Calculated properties

At the r2SCAN level, copper cadmium indium oxide (CuCdInO$_{3}$) (space group P3m1) shows a unit cell volume of 74.03 Å³ and a number of atoms in the cell of 6.
According to vdW-DF3-opt1, calcium zinc oxide (CaZnO$_{2}$) (space group Cmcm) has a volume of the conventional unit cell (16 atoms) of 195.6 Å³.
According to LDA, AgAl4Cu4Rh (space group P4/m) has a unit-cell volume (Z = 1) of 127.6 Å³.
At the r2SCAN level, Mg2Ag3Ga2 (space group Immm) shows a cell volume of 251.7 Å³ and a number of atoms in the cell of 14.
At the MACE-MPA-0 (machine-learned potential) level, WMoSi2C4 (space group P3m1) shows a conventional cell volume of 92.38 Å³ and a number of formula units Z of 1.
According to PBEsol, Pt3Au (space group Pm-3m) has a unit cell volume (Z = 1) of 61.77 Å³ and a volume per atom of 15.44 Å³.
According to r2SCAN+SOC, CdZnSi$_{2}$SbP$_{3}$ (space group P1) has a unit cell volume (8 atoms) of 176.0 Å³.
At the PBEsol level, NiCuZn intermetallic (space group I4mm) shows a unit-cell volume of 68.94 Å³ and a number of atoms in the cell of 6.
According to MACE-MPA-0 (machine-learned potential), TiIn intermetallic (space group P4/mmm) has a cell volume of 38.14 Å³, a number of atoms in the cell of 2 and a volume per atom of 19.07 Å³.
According to HSE06, fergusonite thulium niobate has a unit cell volume of 283.9 Å³ and a number of atoms in the cell of 24.
At the PBEsol level, Zr3VMo2Ge4 (space group Amm2) shows a volume of the conventional unit cell of 333.3 Å³ and a number of formula units Z of 2.
At the AM05 level, alpha-NiS (space group P63/mmc) shows a unit cell volume (Z = 2) of 50.80 Å³.
According to r2SCAN, HfTi$_{5}$Al$_{3}$ intermetallic (space group P6$_{3}$/mcm) has a unit-cell volume (Z = 2) of 307.8 Å³.
At the r2SCAN+rVV10 level, PbB2O3F2 (space group P21) shows a unit cell volume (16 atoms) of 160.6 Å³.
At the r2SCAN+rVV10 level, RbNa2Bi3Te3S3 (space group C2/m) shows a volume of the unit cell (48 atoms) of 1528 Å³.
At the vdW-DF3-opt1 level, sodium diselenide (space group P6$_{3}$/mmc) shows a cell volume of 197.1 Å³ and a number of atoms in the cell of 8.